rhombohedral Lu$_{3}$Mg$_{2}$CrS$_{8}$ (space group R-3m) by DFT (r2SCAN) -> number of 5d electrons per lutetium atom in filled states 1.9, number of 4f electrons per lutetium atom in filled states 14, lutetium 4f band centre (filled states only, valence band top at zero) -3.53 eV, number of 3d electrons per chromium atom in filled states 4.6, chromium 3d band centre (filled states only, valence band top at zero) -1.79 eV, number of 3p electrons per sulfur atom in filled states 4.9